Computed values

Crystal, Symmetry, Functional, Remark, Result
YRuIr, Imma, DFT-PBEsol, -, unit cell volume 208.5 Å³; number of atoms in the cell 12
Lu2Rh5B4, Fmmm, PET-OMat-S (machine-learned potential), -, unit cell volume 586.1 Å³; number of atoms in the cell 44
C6H4BrClO, P21/c, r²SCAN+rVV10, -, unit cell volume (52 atoms) 654.7 Å³; volume per atom 12.59 Å³
Li3Al2CrO6, C2/m, DFT (r2SCAN), -, unit cell volume (Z = 2) 198.2 Å³; volume per atom 8.260 Å³
NpFe2, Fd-3m, DFT (r2SCAN), "doubtful: the run may have ended in a false, metastable or unconverged electronic or spin state", unit cell volume 365.7 Å³; number of formula units Z 8
BeSnN2, I-42d, r²SCAN+rVV10, -, unit cell volume 175.0 Å³; number of atoms in the cell 16
AuGe2Te4, P-42m, r²SCAN+rVV10, -, unit cell volume (7 atoms) 217.6 Å³
Ba2Pd2Al, Fdd2, PET-OMat-S (machine-learned potential), -, unit cell volume (40 atoms) 1121 Å³
C12H12IN3O, P-1, r²SCAN+rVV10, -, unit cell volume 584.6 Å³; number of atoms in the cell 58; volume per atom 10.08 Å³
BaFe2P2, I4/mmm, DFT (r2SCAN), -, unit cell volume 193.0 Å³; number of atoms in the cell 10
Ta2WRh, Fm-3m, rMS-RPBEl, -, unit cell volume (Z = 4) 259.7 Å³; volume per atom 16.23 Å³
La2AuZn3, Pmm2, MACE-MPA-0 (machine-learned potential), -, unit cell volume 141.2 Å³; number of atoms in the cell 6
HfTiB2, Pmc21, DFT-PBEsol, -, unit cell volume 92.68 Å³; number of formula units Z 2
Ti2Nb3C, P-1, DFT (r2SCAN), -, unit cell volume (72 atoms) 1125 Å³; volume per atom 15.62 Å³
ordered W1.5Mo1.5AlC2, P-3m1, DFT (r2SCAN), -, unit cell volume (12 atoms) 149.2 Å³
Ti3PtO, Pm-3m, MS-B86bl, -, unit cell volume 68.11 Å³; number of atoms in the cell 5; volume per atom 13.62 Å³
ordered Al0.25In0.75Se, Pm-3m, DFT (r2SCAN), -, unit cell volume (8 atoms) 193.3 Å³
Ga5PAs2Sb2, I-4m2, DFT (r2SCAN), -, unit cell volume 490.8 Å³; number of formula units Z 2
VFe3, I4/mmm, DFT-PBEsol, doubtful, unit cell volume 90.86 Å³; number of atoms in the cell 8
TlBiS2, R-3m, revPBE, -, unit cell volume (hexagonal axes) 346.2 Å³; number of formula units Z 3
Ca6SeTe2S3, C2, DFT (r2SCAN), -, unit cell volume 643.7 Å³; number of formula units Z 2; volume per atom 26.82 Å³
TiRuCuSn, I-4m2, PET-OMAD-S (machine-learned potential), -, unit cell volume (8 atoms) 119.9 Å³
Pt2GeSi, P21/m, DFT-PBE, -, unit cell volume 129.3 Å³; number of formula units Z 2
TiW3N2, Imm2, AM05, -, unit cell volume (Z = 2) 141.4 Å³